DFT results

With r2SCAN meta-GGA, we obtain for SrPu2O8 [C2/m] an electron density of states mass of 16 m_e, an effective density of conduction states at 300 K of 1.6e+21 per cm³, a distance to the next conduction band of its spin of 0.08 eV, a hole mass of 9.3 m_e, a hole density of states mass of 15 m_e and an effective density of valence states at 300 K of 1.4e+21 per cm³.
Calculations on Ge2S3 [Pnma] with r²SCAN+rVV10 yield an electron density of states mass of 2.2 m_e, an effective density of conduction states at 300 K of 8.3e+19 per cm³, a distance to the next conduction band of 0.00 eV, a hole mass of 0.70 m_e, a hole density of states mass of 1.2 m_e and an effective density of valence states at 300 K of 3.3e+19 per cm³.
Calculations on Cs3RbK2F6 [C2/m] with r2SCAN meta-GGA yield an electron density of states mass of 0.46 m_e, an effective density of conduction states at 300 K of 7.8e+18 per cm³, a distance to the next conduction band of 1.19 eV, a hole mass of 6.9 m_e, a hole density of states mass of 19 m_e and an effective density of valence states at 300 K of 2.1e+21 per cm³.
With r2SCAN meta-GGA, we obtain for monoclinic Ti2Ir2BiSb [Pm] an electron density of states mass of 1.3 m_e, an effective density of conduction states at 300 K of 3.9e+19 per cm³, a distance to the next conduction band of 0.01 eV, a hole mass of 0.93 m_e, a hole density of states mass of 2.4 m_e and an effective density of valence states at 300 K of 9.1e+19 per cm³.
With r²SCAN+rVV10, we obtain for Cs2RuCl4F2 [I4/mmm] an electron density of states mass of 15 m_e, an effective density of conduction states at 300 K of 1.4e+21 per cm³, a distance to the next conduction band of its spin of 0.00 eV, a hole mass of 11 m_e, a hole density of states mass of 7.9 m_e and an effective density of valence states at 300 K of 5.6e+20 per cm³.
With r²SCAN+rVV10, we obtain for orthorhombic Ac2Te2S [Cmc21] an electron density of states mass of 0.55 m_e, an effective density of conduction states at 300 K of 1e+19 per cm³, a distance to the next conduction band of 0.76 eV, a hole mass of 1.6 m_e, a hole density of states mass of 2.0 m_e and an effective density of valence states at 300 K of 6.8e+19 per cm³.
Calculations on monoclinic C12H11N3O [P21] with r²SCAN+rVV10 yield an electron density of states mass of 8.8 m_e, an effective density of conduction states at 300 K of 6.6e+20 per cm³, a distance to the next conduction band of 0.00 eV, a hole mass of 4.5 m_e, a hole density of states mass of 5.3 m_e and an effective density of valence states at 300 K of 3e+20 per cm³.
With r2SCAN meta-GGA, we obtain for monoclinic Ag2UO2F4 [C2/m] an electron density of states mass of 27 m_e, an effective density of conduction states at 300 K of 3.6e+21 per cm³, a distance to the next conduction band of 0.13 eV, a hole mass of 7.6 m_e, a hole density of states mass of 15 m_e and an effective density of valence states at 300 K of 1.4e+21 per cm³.
Calculations on weberite-type La3TaO7 [Cmcm] with r2SCAN meta-GGA yield an electron density of states mass of 5.7 m_e, an effective density of conduction states at 300 K of 3.4e+20 per cm³, a distance to the next conduction band of 0.29 eV, a hole mass of 2.2 m_e, a hole density of states mass of 3.0 m_e and an effective density of valence states at 300 K of 1.3e+20 per cm³.
Calculations on cubic LiSrLaTeO6 [F-43m] with r2SCAN meta-GGA yield an electron density of states mass of 7.1 m_e, an effective density of conduction states at 300 K of 4.7e+20 per cm³, a distance to the next conduction band of 0.03 eV, a hole mass of 2.0 m_e, a hole density of states mass of 5.9 m_e and an effective density of valence states at 300 K of 3.6e+20 per cm³.
With r²SCAN+rVV10, we obtain for rhombohedral Na2UI6 [R-3] an electron density of states mass of 13 m_e, an effective density of conduction states at 300 K of 1.2e+21 per cm³, a distance to the next conduction band of its spin of 0.00 eV, a hole mass of 11 m_e, a hole density of states mass of 8.0 m_e and an effective density of valence states at 300 K of 5.7e+20 per cm³.
Calculations on rhombohedral Ba2EuTaO6 [R-3] with r2SCAN meta-GGA yield an electron density of states mass of 4.3 m_e, an effective density of conduction states at 300 K of 2.3e+20 per cm³, a distance to the next conduction band of its spin of 3.20 eV, a distance to the conduction bottom of the other spin of 3.05 eV, a hole mass of 2.8 m_e and a hole density of states mass of 3.4 m_e.
With r2SCAN meta-GGA, we obtain for orthorhombic NaBaAlF6 [Pna21] an electron density of states mass of 0.56 m_e, an effective density of conduction states at 300 K of 1e+19 per cm³, a distance to the next conduction band of 0.30 eV, a hole mass of 38 m_e, a hole density of states mass of 17 m_e and an effective density of valence states at 300 K of 1.8e+21 per cm³.
With r²SCAN+rVV10, we obtain for orthorhombic CsNa2CuBr4 [Cmcm] an electron density of states mass of 0.34 m_e, an effective density of conduction states at 300 K of 5.1e+18 per cm³, a distance to the next conduction band of 0.67 eV, a hole mass of 4.7 m_e, a hole density of states mass of 11 m_e and an effective density of valence states at 300 K of 8.8e+20 per cm³.
With r2SCAN meta-GGA, we obtain for rhombohedral CaCuTi(PO4)3 [R3c] an electron density of states mass of 14 m_e, an effective density of conduction states at 300 K of 1.3e+21 per cm³, a distance to the next conduction band of its spin of 0.00 eV, a hole mass of 2.3 m_e, a hole density of states mass of 2.5 m_e and an effective density of valence states at 300 K of 1e+20 per cm³.
With r²SCAN+rVV10, we obtain for triclinic C10H10ClFN2OS [P-1] an electron density of states mass of 11 m_e, an effective density of conduction states at 300 K of 8.8e+20 per cm³, a distance to the next conduction band of 0.13 eV, a hole mass of 28 m_e, a hole density of states mass of 15 m_e and an effective density of valence states at 300 K of 1.5e+21 per cm³.